Within HSE06, BaSeO3 [P21/m] is found to have a total magnetic moment per atom of 0.0 μ_B/atom.

rhombohedral TaBiBa$_2$O$_6$ was studied in PBEsol (remark: without LO-TO splitting), where its highest optical phonon frequency at Γ equals 763 1/cm.

AlCu$_2$Pt [No. 225] was studied in PBEsol, where its lowest q = 0 optical phonon frequency ν$_{opt}$ (minus sign if imaginary) equals 165.9 1/cm.

layered perovskite TiLaLiO$_4$ was studied in r2SCAN+rVV10, where its bulk modulus K equals 129 GPa.

NiV$_2$Sb$_6$ [No. 87] was studied in r2SCAN, where its average volume per atom equals 20 A^3/atom.

InCaP [No. 129] was studied in the learned potential PET-MAD, at its own relaxed structure and not DFT's, where its equilibrium volume predicted by a machine-learned interatomic potential equals 25.93 A^3/atom, its formation energy from a machine learning potential at its own optimized geometries equals -0.862 eV per atom and its ML-potential decomposition energy (negative if stable, all structures relaxed with the same potential) equals 50 meV atom⁻¹.

CSi$_3$ [No. 115] was studied in PBEsol (remark: doubtful), where its near-Fermi-level density of states (DOS, window half-width ≈ 0.2 eV) equals 0.149 states/eV per atom.

Pt–Rh–Pt(111) was studied in RPBE, where its minimum energy change for swapping with a second-layer atom equals 0.35 eV and its dissolution potential U$_{diss}$ equals 1.38 V.

Within r2SCAN, Ti$_6$Si$_2$B [No. 189] is found to have a modulus of elasticity in shear of 112 GPa and an elastic modulus of 271 GPa.

Within r2SCAN, Al$_2$RhLi [No. 225] is found to have a D$_{calc}$ of 5.05 g/cm³, an energy above the lowest-energy combination of other phases of -30 meV atom⁻¹, an E$_{coh}$ of 4.29 eV per atom and a Fermi-level density of states of 0.35 per eV per atom.

Al$_5$W [No. 167] was studied in r2SCAN, where its total magnetic moment per atom equals 0.0 μ_B/atom.

Within PBEsol, CrTaB$_3$ [No. 63] is found to have a total magnetic moment per atom of 0.0 μ_B/atom.